Ca₂Si₃O₈ (No. 12) / PBEsol / cell volume V 270.7 Å³ / number of atoms in the cell 26
TiRuH (No. 123) / r2SCAN / cell volume V 31.71 Å³ / number of formula units Z 1